Computed values

TlAg2InSe4 (I-4) by r2SCAN+rVV10 => partial DOS of Tl 6s states at E$_{F}$ per eV and Tl atom 0.00, partial DOS of Tl 6p states at E$_{F}$ per eV and Tl atom 0.00, partial DOS of Ag 4d states at E$_{F}$ per eV and Ag atom 0.003, partial DOS of In 5s states at E$_{F}$ per eV and In atom 0.00, partial DOS of In 5p states at E$_{F}$ per eV and In atom 0.00, partial DOS of Se 4p states at E$_{F}$ per eV and Se atom 0.004
MoRhIr$_{2}$ (Ama2) by r2SCAN meta-GGA => partial DOS of Mo 4d states at E$_{F}$ per eV and Mo atom 0.69, partial DOS of Rh 4d states at E$_{F}$ per eV and Rh atom 0.64, partial DOS of Ir 5d states at E$_{F}$ per eV and Ir atom 0.51
Sc$_{5}$Pt$_{2}$Ga$_{5}$ (C2/m) by r2SCAN meta-GGA => partial DOS of Sc 3d states at E$_{F}$ per eV and Sc atom 0.62, partial DOS of Pt 5d states at E$_{F}$ per eV and Pt atom 0.21, partial DOS of Ga 4s states at E$_{F}$ per eV and Ga atom 0.023, partial DOS of Ga 4p states at E$_{F}$ per eV and Ga atom 0.37
Ca3Pd2Au7 (R-3m) by r2SCAN meta-GGA => partial DOS of Ca 3d states at E$_{F}$ per eV and Ca atom 0.27, partial DOS of Pd 4d states at E$_{F}$ per eV and Pd atom 0.21, partial DOS of Au 5d states at E$_{F}$ per eV and Au atom 0.089
Cs3Rb2US6 (No. 12) by r2SCAN+rVV10 => partial DOS of U 6d states at E$_{F}$ per eV and U atom 0.005, partial DOS of U 5f states at E$_{F}$ per eV and U atom 0.031, partial DOS of S 3p states at E$_{F}$ per eV and S atom 1.56
Cr$_{2}$MnZnN (Amm2) by r2SCAN meta-GGA => partial DOS of Cr 3d states at E$_{F}$ per eV and Cr atom 0.28, partial DOS of Mn 3d states at E$_{F}$ per eV and Mn atom 0.16, partial DOS of Zn 3d states at E$_{F}$ per eV and Zn atom 0.004, partial DOS of N 2p states at E$_{F}$ per eV and N atom 0.043
Ti$_{2}$PdZn$_{3}$ (Cmmm) by r2SCAN meta-GGA => partial DOS of Ti 3d states at E$_{F}$ per eV and Ti atom 0.83, partial DOS of Pd 4d states at E$_{F}$ per eV and Pd atom 0.18, partial DOS of Zn 3d states at E$_{F}$ per eV and Zn atom 0.011
Sc$_{4}$SiS$_{3}$ (I4/mmm) by r2SCAN meta-GGA => partial DOS of Sc 3d states at E$_{F}$ per eV and Sc atom 0.61, partial DOS of Si 3p states at E$_{F}$ per eV and Si atom 0.13, partial DOS of S 3p states at E$_{F}$ per eV and S atom 0.053